First-principles data

YPd3Au3 in R-3
functional: r²SCAN
Y 4d PDOS at E_F (states/eV/Y atom): 0.52
Pd 4d PDOS at E_F (states/eV/Pd atom): 0.25
Au 5d PDOS at E_F (states/eV/Au atom): 0.093

Hf3N2 in P-3m1
functional: r²SCAN
Hf 5d PDOS at E_F (states/eV/Hf atom): 0.71
N 2p PDOS at E_F (states/eV/N atom): 0.094

La3Sc2Sn3 in P63/mcm
functional: r²SCAN
La 5d PDOS at E_F (states/eV/La atom): 0.57
La 4f PDOS at E_F (states/eV/La atom): 0.047
Sc 3d PDOS at E_F (states/eV/Sc atom): 1.04
Sn 5s PDOS at E_F (states/eV/Sn atom): 0.005
Sn 5p PDOS at E_F (states/eV/Sn atom): 0.089

EuPdSb in Pnma
functional: r²SCAN
Eu 5d PDOS at E_F (states/eV/Eu atom): 0.33
Eu 4f PDOS at E_F (states/eV/Eu atom): 1.24
Pd 4d PDOS at E_F (states/eV/Pd atom): 0.32
Sb 5s PDOS at E_F (states/eV/Sb atom): 0.026
Sb 5p PDOS at E_F (states/eV/Sb atom): 0.48

HfNiAs in Pnma
functional: r²SCAN
Hf 5d PDOS at E_F (states/eV/Hf atom): 0.69
Ni 3d PDOS at E_F (states/eV/Ni atom): 0.43
As 4s PDOS at E_F (states/eV/As atom): 0.009
As 4p PDOS at E_F (states/eV/As atom): 0.094

YHf4Ru5 in P4/mmm
functional: r²SCAN
Y 4d PDOS at E_F (states/eV/Y atom): 0.21
Hf 5d PDOS at E_F (states/eV/Hf atom): 0.14
Ru 4d PDOS at E_F (states/eV/Ru atom): 0.17

Zr3Zn4Al2 in C2/m
functional: r²SCAN
Zr 4d PDOS at E_F (states/eV/Zr atom): 0.95
Zn 3d PDOS at E_F (states/eV/Zn atom): 0.017
Al 3p PDOS at E_F (states/eV/Al atom): 0.15

LaYAu4 in C2/m
functional: r²SCAN
La 5d PDOS at E_F (states/eV/La atom): 0.67
La 4f PDOS at E_F (states/eV/La atom): 0.11
Y 4d PDOS at E_F (states/eV/Y atom): 0.67
Au 5d PDOS at E_F (states/eV/Au atom): 0.043

Ba13Ca3 in Amm2
functional: r²SCAN
Ba 5d PDOS at E_F (states/eV/Ba atom): 0.44
Ca 3d PDOS at E_F (states/eV/Ca atom): 0.22

La2Al17 in R-3m
functional: r²SCAN
La 5d PDOS at E_F (states/eV/La atom): 0.83
La 4f PDOS at E_F (states/eV/La atom): 0.15
Al 3p PDOS at E_F (states/eV/Al atom): 0.29

La2MgPt6B in R-3m
functional: r²SCAN
La 5d PDOS at E_F (states/eV/La atom): 0.37
La 4f PDOS at E_F (states/eV/La atom): 0.038
Pt 5d PDOS at E_F (states/eV/Pt atom): 0.12
B 2p PDOS at E_F (states/eV/B atom): 0.25

ScHfFeRh in P4mm
functional: r²SCAN
Sc 3d PDOS at E_F (states/eV/Sc atom): 0.14
Hf 5d PDOS at E_F (states/eV/Hf atom): 0.15
Fe 3d PDOS at E_F (states/eV/Fe atom): 0.37
Rh 4d PDOS at E_F (states/eV/Rh atom): 0.18

SrAu5Zn2 in Immm
functional: r²SCAN
Sr 4d PDOS at E_F (states/eV/Sr atom): 0.44
Au 5d PDOS at E_F (states/eV/Au atom): 0.079
Zn 3d PDOS at E_F (states/eV/Zn atom): 0.006

Zr2RhAu in P4/mmm
functional: r²SCAN
Zr 4d PDOS at E_F (states/eV/Zr atom): 0.97
Rh 4d PDOS at E_F (states/eV/Rh atom): 0.68
Au 5d PDOS at E_F (states/eV/Au atom): 0.11

Ca2Co2Sn2C in C2/m
functional: r²SCAN
Ca 3d PDOS at E_F (states/eV/Ca atom): 0.23
Co 3d PDOS at E_F (states/eV/Co atom): 0.55
Sn 5s PDOS at E_F (states/eV/Sn atom): 0.023
Sn 5p PDOS at E_F (states/eV/Sn atom): 0.31
C 2p PDOS at E_F (states/eV/C atom): 0.18

La2Cu7In3 in P2/m
functional: r²SCAN
La 5d PDOS at E_F (states/eV/La atom): 0.93
La 4f PDOS at E_F (states/eV/La atom): 0.10
Cu 3d PDOS at E_F (states/eV/Cu atom): 0.11
In 5s PDOS at E_F (states/eV/In atom): 0.040
In 5p PDOS at E_F (states/eV/In atom): 0.56

NbMn2Pd9 in P4/mmm
functional: r²SCAN
Nb 4d PDOS at E_F (states/eV/Nb atom): 0.64
Mn 3d PDOS at E_F (states/eV/Mn atom): 0.18
Pd 4d PDOS at E_F (states/eV/Pd atom): 0.48

Li5ScSn6 in P2/m
functional: r²SCAN
Sc 3d PDOS at E_F (states/eV/Sc atom): 0.63
Sn 5s PDOS at E_F (states/eV/Sn atom): 0.072
Sn 5p PDOS at E_F (states/eV/Sn atom): 0.34

Sc3Fe4Ge2Si2 in Immm
functional: r²SCAN
Sc 3d PDOS at E_F (states/eV/Sc atom): 0.70
Fe 3d PDOS at E_F (states/eV/Fe atom): 0.88
Ge 4s PDOS at E_F (states/eV/Ge atom): 0.011
Ge 4p PDOS at E_F (states/eV/Ge atom): 0.15
Si 3p PDOS at E_F (states/eV/Si atom): 0.17

ScMn4Ge6 in I-42m
functional: r²SCAN
Sc 3d PDOS at E_F (states/eV/Sc atom): 0.23
Mn 3d PDOS at E_F (states/eV/Mn atom): 0.47
Ge 4s PDOS at E_F (states/eV/Ge atom): 0.013
Ge 4p PDOS at E_F (states/eV/Ge atom): 0.12

SrLa2Ga6 in P6/mmm
functional: r²SCAN
Sr 4d PDOS at E_F (states/eV/Sr atom): 0.50
La 5d PDOS at E_F (states/eV/La atom): 0.90
La 4f PDOS at E_F (states/eV/La atom): 0.065
Ga 4s PDOS at E_F (states/eV/Ga atom): 0.014
Ga 4p PDOS at E_F (states/eV/Ga atom): 0.27

LiY2Ir in Fm-3m
functional: r²SCAN
Y 4d PDOS at E_F (states/eV/Y atom): 0.65
Ir 5d PDOS at E_F (states/eV/Ir atom): 0.15

Pt3Cd in Cmmm
functional: r²SCAN
Pt 5d PDOS at E_F (states/eV/Pt atom): 0.95
Cd 4d PDOS at E_F (states/eV/Cd atom): 0.008

SrMnIrP2 in I-4m2
functional: r²SCAN
Sr 4d PDOS at E_F (states/eV/Sr atom): 0.10
Mn 3d PDOS at E_F (states/eV/Mn atom): 0.52
Ir 5d PDOS at E_F (states/eV/Ir atom): 0.42
P 3p PDOS at E_F (states/eV/P atom): 0.12